Computed values

Ni substituting for W (NiW) in 2H-WS2 (P6_3/mmc, No. 194) was studied in r²SCAN+rVV10 with HSE06 band edges, where its emission width at 300 K (electron capture at charge 0) equals 0.15 eV.
Within r²SCAN with HSE06 band edges, S vacancy in Hf2N2S (P-3m1) (remark: further charges may be stable) is found to have an emission width at 300 K (hole capture at charge +1) of 0.41 eV.
Ni substituting for Cu (NiCu) in CuAlTeS (Cc, No. 9) was studied in r²SCAN with HSE06 band edges, where its emission width at 300 K (hole capture at charge -1) equals 0.25 eV.
Within r²SCAN with HSE06 band edges, Bi vacancy in BiMgVO5 (P21/c) (remark: further charges may be stable) is found to have an emission width at 300 K (electron capture at charge -2) of 0.59 eV.
Within r²SCAN with HSE06 band edges, Li substituting for Mg (LiMg) in dolomite-type MgSn(BO3)2 (remark: further charges may be stable) is found to have an emission width at 300 K (electron capture at charge 0) of 0.82 eV.
Within r²SCAN+rVV10 with HSE06 band edges, Sb substituting for Se (SbSe) in ZrSe3 (P2_1/m, No. 11) (atomic position 2e: 0.61, 0.25, 0.83) is found to have an emission width at 300 K (hole capture at charge -1) of 0.23 eV.
Within r²SCAN with HSE06 band edges, O on the F site (OF) in YOF (P2_1/c, No. 14) is found to have an emission width at 300 K (electron capture at charge 0) of 0.71 eV.
Within r²SCAN with HSE06 band edges, F substituting for O (FO) in RbH2PO3 (P2_1/c, No. 14) (atomic position 4e: 0.45, 0.51, 0.85) (remark: further charges may be stable) is found to have an emission width at 300 K (hole capture at charge -1) of 1.03 eV.